Bi2AsSeCl (I-4m2), at 2 GPa by WC → DOS within ~0.2 eV of EF 0.109 states/eV per atom
Ag7 Ge1 (Fm-3m, #225), +0.5% (001) biaxial strain by vdW-DF2 → DOS within ~0.2 eV of EF 0.280 states/eV per atom